Simulation summary

When Sc2Ru3Al (Cmmm) is calculated with r²SCAN, the width of hyperbolic range is 0.00 eV and the mean interband ε2 from 800 to 2500 nm is 29.
We ran r²SCAN on BaPd3Al2 (P6/mmm) and found that its width of hyperbolic range is 0.00 eV and its mean interband ε2 from 800 to 2500 nm is 31.
We ran r²SCAN on Ba3LaTa2O9 (No. 164) and found that its width of hyperbolic range is 0.00 eV and its mean interband ε2 from 800 to 2500 nm is 0.76.
When Ti2RhSn (No. 123) is calculated with r²SCAN, the width of hyperbolic range is 0.00 eV and the mean interband ε2 from 800 to 2500 nm is 42.
We ran r2SCAN+rVV10 on BaLa2CuS4 (Cmcm) and found that its width of hyperbolic range is 0.55 eV and its mean interband ε2 from 800 to 2500 nm is 5.2.
We ran r²SCAN on CaPt2AlSn (No. 129) and found that its width of hyperbolic range is 0.00 eV and its mean interband ε2 from 800 to 2500 nm is 39.
We ran r²SCAN on Sr2Pd2Sn3 (No. 12) and found that its width of hyperbolic range is 0.00 eV and its mean interband ε2 from 800 to 2500 nm is 31.
When La2Rh4PdSn3 (No. 115) is calculated with r²SCAN, the width of hyperbolic range is 0.00 eV and the mean interband ε2 from 800 to 2500 nm is 41.
We ran r²SCAN on Fe3Pt4Ag (No. 123) and found that its width of hyperbolic range is 0.00 eV and its mean interband ε2 from 800 to 2500 nm is 28.
When Ca2MgAl (No. 123) is calculated with r²SCAN, the width of hyperbolic range is 0.00 eV and the mean interband ε2 from 800 to 2500 nm is 27.
When Ga5Al6 (No. 12) is calculated with r²SCAN, the width of hyperbolic range is 0.00 eV and the mean interband ε2 from 800 to 2500 nm is 111.
We ran r²SCAN on Sc2Hf2Ag (No. 139) and found that its width of hyperbolic range is 0.00 eV and its mean interband ε2 from 800 to 2500 nm is 43.
When Y2ZrZn (No. 123) is calculated with r²SCAN, the width of hyperbolic range is 0.00 eV and the mean interband ε2 from 800 to 2500 nm is 44.
We ran r²SCAN on Sc5Rh4Zn (No. 123) and found that its width of hyperbolic range is 0.00 eV and its mean interband ε2 from 800 to 2500 nm is 40.
When Y6P3SeS2 (C2/m) is calculated with r²SCAN, the width of hyperbolic range is 0.00 eV and the mean interband ε2 from 800 to 2500 nm is 3.1.
When NH4Te2 (No. 121) is calculated with r2SCAN+rVV10, the width of hyperbolic range is 3.62 eV and the mean interband ε2 from 800 to 2500 nm is 4.5.
When Ag3Zn2Al2 (No. 2) is calculated with r²SCAN, the width of hyperbolic range is 0.00 eV and the mean interband ε2 from 800 to 2500 nm is 51.
We ran r²SCAN on Ba2MgPd4Sn3 (No. 115) and found that its width of hyperbolic range is 0.00 eV and its mean interband ε2 from 800 to 2500 nm is 32.
We ran r²SCAN on BaNi2Ga (P63/mmc) and found that its width of hyperbolic range is 0.02 eV and its mean interband ε2 from 800 to 2500 nm is 19.
When BaSnP (No. 129) is calculated with r2SCAN+rVV10, the width of hyperbolic range is 0.57 eV and the mean interband ε2 from 800 to 2500 nm is 4.8.
We ran r²SCAN on La2Cu2Ag (No. 65) and found that its width of hyperbolic range is 0.00 eV and its mean interband ε2 from 800 to 2500 nm is 48.
When Ti3TaSe8 (No. 166) is calculated with r2SCAN+rVV10, the width of hyperbolic range is 0.04 eV and the mean interband ε2 from 800 to 2500 nm is 13.
We ran r²SCAN on Hf6IrTe2 (No. 189) and found that its width of hyperbolic range is 0.12 eV and its mean interband ε2 from 800 to 2500 nm is 36.
We ran r²SCAN on PtCu (No. 187) and found that its width of hyperbolic range is 0.00 eV and its mean interband ε2 from 800 to 2500 nm is 31.
We ran r²SCAN on La8RuGa2 (No. 12) and found that its width of hyperbolic range is 0.00 eV and its mean interband ε2 from 800 to 2500 nm is 47.
When Ta6NbMo2 (No. 12) is calculated with r²SCAN, the width of hyperbolic range is 0.00 eV and the mean interband ε2 from 800 to 2500 nm is 44.
We ran r2SCAN+rVV10 on SrCuSb2 (No. 129) and found that its width of hyperbolic range is 0.67 eV and its mean interband ε2 from 800 to 2500 nm is 16.
When Sr2Ir2Al3 (C2/m) is calculated with r²SCAN, the width of hyperbolic range is 0.00 eV and the mean interband ε2 from 800 to 2500 nm is 33.
When YHf3Rh4 (No. 166) is calculated with r²SCAN, the width of hyperbolic range is 0.00 eV and the mean interband ε2 from 800 to 2500 nm is 44.
When AgAu2Zn4 (No. 11) is calculated with r²SCAN, the width of hyperbolic range is 0.00 eV and the mean interband ε2 from 800 to 2500 nm is 59.
We ran r2SCAN+rVV10 on Y4BiAsTe2 (No. 10) and found that its width of hyperbolic range is 0.00 eV and its mean interband ε2 from 800 to 2500 nm is 5.9.
When Sc7Zr2 (No. 162) is calculated with r²SCAN, the width of hyperbolic range is 0.00 eV and the mean interband ε2 from 800 to 2500 nm is 41.